Simulation summary

Task: estimate the r2SCAN+rVV10 result for monoclinic RbK2Tl3Cl6 (No. 12).
Answer: elastic constant (C11) 48.9 GPa, elastic constant (C12) 7.8 GPa, elastic constant (C13) 10.1 GPa, elastic constant (C22) 32.8 GPa, elastic constant (C23) 25.1 GPa and elastic constant (C33) 31.7 GPa

Q: What does DFT-r2SCAN give for Mg8Ir2In (C2/m)?
A: The elastic constant (C11) is 114 GPa, the elastic constant (C12) is 28.6 GPa, the elastic constant (C13) is 27.7 GPa, the elastic constant (C22) is 88.4 GPa, the elastic constant (C23) is 15.9 GPa and the elastic constant (C33) is 86.5 GPa.

Task: estimate the DFT-r2SCAN result for monoclinic Ta3Nb4W4 (No. 12).
Answer: elastic constant (C11) 312 GPa, elastic constant (C12) 189 GPa, elastic constant (C13) 198 GPa, elastic constant (C22) 298 GPa, elastic constant (C23) 201 GPa and elastic constant (C33) 277 GPa

Q: What does r2SCAN+rVV10 give for orthorhombic KCdCl3 (No. 62)?
A: The elastic constant (C11) is 32.8 GPa, the elastic constant (C12) is 21.7 GPa, the elastic constant (C13) is 20.3 GPa, the elastic constant (C22) is 52.4 GPa, the elastic constant (C23) is 19.6 GPa and the elastic constant (C33) is 43.0 GPa.

Task: estimate the r2SCAN+U result for triclinic MgCoO3 (No. 2).
Answer: elastic constant (C11) 343 GPa, elastic constant (C12) 136 GPa, elastic constant (C13) 106 GPa, elastic constant (C22) 334 GPa, elastic constant (C23) 110 GPa and elastic constant (C33) 286 GPa

Q: What does DFT-r2SCAN give for Zr2FeGe (P21/m)?
A: The elastic constant (C11) is 233 GPa, the elastic constant (C12) is 75.3 GPa, the elastic constant (C13) is 71.6 GPa, the elastic constant (C22) is 184 GPa, the elastic constant (C23) is 133 GPa and the elastic constant (C33) is 163 GPa.

Task: estimate the DFT-r2SCAN result for monoclinic V3Te2Se2 (No. 12).
Answer: elastic constant (C46) 2.4 GPa

Q: What does DFT-r2SCAN give for monoclinic Sc5SiSe5 (No. 12)?
A: The elastic constant (C44) is 39.4 GPa, the elastic constant (C55) is 57.7 GPa, the elastic constant (C66) is 40.2 GPa, the elastic constant (C15) is -12.8 GPa, the elastic constant (C25) is 1.1 GPa and the elastic constant (C35) is 13.6 GPa.

Q: What does DFT-r2SCAN give for triclinic AgCuF3 (No. 2)?
A: The elastic constant (C24) is -11.1 GPa, the elastic constant (C25) is -0.4 GPa, the elastic constant (C26) is -7.8 GPa, the elastic constant (C34) is -2.7 GPa, the elastic constant (C35) is -2.0 GPa and the elastic constant (C36) is -1.1 GPa.

Q: What does DFT-r2SCAN give for La3Au8Ga3 (C2/m)?
A: The elastic constant (C46) is -5.3 GPa.

Task: estimate the DFT-r2SCAN result for orthorhombic Sc6Co5Ru (No. 71).
Answer: elastic constant (C44) 62.9 GPa, elastic constant (C55) 80.7 GPa and elastic constant (C66) 63.3 GPa

Q: What does DFT-r2SCAN give for monoclinic La6CO2N3 (No. 12)?
A: The elastic constant (C11) is 210 GPa, the elastic constant (C12) is 78.7 GPa, the elastic constant (C13) is 80.8 GPa, the elastic constant (C22) is 212 GPa, the elastic constant (C23) is 81.3 GPa and the elastic constant (C33) is 215 GPa.

Q: What does DFT-r2SCAN give for FeRh7 (Fm-3m)?
A: The elastic constant (C11) is 404 GPa, the elastic constant (C12) is 196 GPa and the elastic constant (C44) is 186 GPa.

Q: What does r2SCAN+U give for monoclinic Ba2VOF6 (No. 9)?
A: The elastic constant (C11) is 101 GPa, the elastic constant (C12) is 43.4 GPa, the elastic constant (C13) is 40.1 GPa, the elastic constant (C22) is 96.8 GPa, the elastic constant (C23) is 48.2 GPa and the elastic constant (C33) is 109 GPa.

Task: estimate the DFT-r2SCAN result for orthorhombic YZrAg (No. 63).
Answer: elastic constant (C11) 101 GPa, elastic constant (C12) 57.2 GPa, elastic constant (C13) 56.3 GPa, elastic constant (C22) 135 GPa, elastic constant (C23) 43.9 GPa and elastic constant (C33) 141 GPa

Q: What does DFT-r2SCAN give for hexagonal SrCuZn (No. 187)?
A: The elastic constant (C11) is 76.1 GPa, the elastic constant (C12) is 43.7 GPa, the elastic constant (C13) is 30.6 GPa, the elastic constant (C33) is 52.4 GPa and the elastic constant (C44) is 16.0 GPa.